{"compound": "orthorhombic thorium gold aluminum silicide (Th₂Au₃Al₄Si₂)", "space_group": "Cmmm, orthorhombic", "method": "r2SCAN", "total magnetic moment per formula unit [μB]": 0.00}
{"compound": "CsBO2", "space_group": "Cmc21", "method": "r2SCAN", "total magnetic moment per formula unit [μB]": 0.00}